With optB88-vdW, we obtain for CsHg (space group Pm-3m) (remark: doubtful) an E − E(P-1) of 22.49 meV atom⁻¹.